Ba₂Bi₂O₂Se₃ (space group C2/m); hybrid DFT (HSE06); volume of the conventional unit cell 485.1 Å³; number of atoms in the cell 18
CoFe (space group P-6m2); DFT-PBEsol; cell volume 19.65 Å³; number of formula units Z 1
Na2S3 (space group Cm); r²SCAN+rVV10; unit cell volume (Z = 2) 218.5 Å³; volume per atom 21.85 Å³
Sr₃ZnON₂ (space group P4/mmm); hybrid DFT (HSE06); unit cell volume 128.9 Å³; number of atoms in the cell 7
SrPd₂Ge₂ (space group I4/mmm); DFT (r2SCAN); unit cell volume (10 atoms) 199.1 Å³; volume per atom 19.91 Å³
CuCd₂GaS₄ (space group I4̄2m); PET-MAD-S 1.6 (machine-learned potential); unit cell volume (16 atoms) 349.1 Å³
Ni3CuZn4 (space group I4/mmm); DFT (r2SCAN); unit-cell volume 188.3 Å³; number of formula units Z 2
ZrMoN2 (space group P-6m2); DFT-PBEsol; cell volume (4 atoms) 42.63 Å³
ScSiSe₃ (space group R3̄); PET-OMAD-S+D3(BJ) (machine-learned potential); volume of the unit cell (hexagonal axes) 660.7 Å³; number of formula units Z 6
Ag₄AuSnBiSb (space group I2₁2₁2₁); PET-MAD-S 1.6 (machine-learned potential); volume of the unit cell 680.7 Å³; number of formula units Z 4
LaNb₃Te₃O₁₈ (space group P3̄m1); DFT-PBEsol; unit cell volume (25 atoms) 344.2 Å³
TlTi₅S₈ (space group C2/m); PET-OMAD-S (machine-learned potential); cell volume V 498.9 Å³; number of atoms in the cell 28
ScAlN₂ (space group P3m1); DFT (r2SCAN); unit cell volume (4 atoms) 49.58 Å³
Sr3PbTe4 (space group P4/mmm); TM; volume of the unit cell 288.8 Å³; number of formula units Z 1
Cs₂H₂Po (space group C2/c); r²SCAN+rVV10; cell volume V (20 atoms) 725.8 Å³; volume per atom 36.29 Å³
BiZnO₂Cl (space group P2₁/m); r²SCAN+rVV10; unit cell volume 177.2 Å³; number of atoms in the cell 10
MnZnSe₂ (space group P3m1); DFT-PBEsol; cell volume V 93.96 Å³; number of formula units Z 1; volume per atom 23.49 Å³
NbSnS₄ (space group P6̄m2); PBE+D3(BJ); unit cell volume (6 atoms) 120.0 Å³; volume per atom 20.01 Å³
Ag₅In (space group P2/m); DFT (r2SCAN); unit-cell volume 108.1 Å³; number of atoms in the cell 6
D019 Ti₃Al; DFT (r2SCAN); unit cell volume (8 atoms) 132.5 Å³
PbCd5S6 (space group R3); optPBE-vdW; cell volume V (hexagonal axes, Z = 3) 1001 Å³
Ba₃CeS₇ (space group Imm2); r²SCAN+rVV10; volume of the unit cell 607.2 Å³; number of formula units Z 2
Sr2RhPtZn6 (space group Fm-3m); DFT (r2SCAN); cell volume 888.4 Å³; number of atoms in the cell 40
SiSbSe₃ (space group R3̄); optB86b-vdW; cell volume V (hexagonal axes, Z = 6) 790.2 Å³